Computed values

With DFT (r2SCAN), we obtain for AlTa₃N₄ in Pm-3m (remark: has imaginary modes; without LO-TO splitting) a highest-frequency Γ mode without LO–TO splitting of 505 cm⁻¹.
Calculations on SrAg(SO4)2 in P-1 with DFT (r2SCAN) (remark: without LO-TO splitting) yield a highest-frequency Γ mode without LO–TO splitting of 1171 cm⁻¹.
Calculations on BaZrPd₂Sb₂ in P-3m1 with MACE-MPA-0 (machine-learned potential) (remark: without LO-TO splitting) yield a highest-frequency Γ mode without LO–TO splitting of 148 cm⁻¹.
With PET-OMat-S (machine-learned potential), we obtain for Y₂NiPdSn in Imm2 (remark: without LO-TO splitting) a highest-frequency Γ mode without LO–TO splitting of 196 cm⁻¹.
With HSEsol, we obtain for Zr2S in P63/mmc (+1.5% uniaxial strain along [0001]) (remark: without LO-TO splitting) a highest-frequency Γ mode without LO–TO splitting of 331 cm⁻¹.
Calculations on CaTi₂WO₈ in C2/m with DFT (r2SCAN) (remark: without LO-TO splitting) yield a highest-frequency Γ mode without LO–TO splitting of 909 cm⁻¹.
With DFT (r2SCAN), we obtain for CaLaAl₃O₇ in Cmm2 (remark: without LO-TO splitting) a highest-frequency Γ mode without LO–TO splitting of 926 cm⁻¹.
With DFT-PBEsol, we obtain for Cs₂TeSOF₄ in Cm (remark: without LO-TO splitting) a highest-frequency Γ mode without LO–TO splitting of 787 cm⁻¹.
With PET-OMat-S+D3(BJ) (machine-learned potential), we obtain for InSiS3 in C2/m (remark: without LO-TO splitting) a highest-frequency Γ mode without LO–TO splitting of 578 cm⁻¹.
Calculations on Ca3Ga2P4 in C2/c with DFT (r2SCAN) (remark: without LO-TO splitting) yield a highest-frequency Γ mode without LO–TO splitting of 377 cm⁻¹.
Calculations on LaGa₂ in I4₁/amd with DFT-PBEsol (remark: without LO-TO splitting) yield a highest-frequency Γ mode without LO–TO splitting of 240 cm⁻¹.
Calculations on distrontium cuprate (Sr₂CuO₃) in Immm with DFT-PBEsol (remark: without LO-TO splitting) yield a highest-frequency Γ mode without LO–TO splitting of 528 cm⁻¹.
With r²SCAN+D3(BJ), we obtain for Tl₃Ga₃S₃Te₂Se in P31m (remark: without LO-TO splitting) a highest-frequency Γ mode without LO–TO splitting of 265 cm⁻¹.
With r²SCAN+D3(BJ)-ATM, we obtain for Cs₂MgI₂Cl₂ in I4/mmm (uniaxially strained by -1.5% along [100]) (remark: without LO-TO splitting) a highest-frequency Γ mode without LO–TO splitting of 215 cm⁻¹.
Calculations on ordered GaP₀.₂As₀.₈ in I-4 with PET-OMAD-S (machine-learned potential) (remark: without LO-TO splitting) yield a highest-frequency Γ mode without LO–TO splitting of 344 cm⁻¹.
With PET-OMat-S (machine-learned potential), we obtain for μ-phase Ta₇Ni₆ (remark: without LO-TO splitting) a highest-frequency Γ mode without LO–TO splitting of 336 cm⁻¹.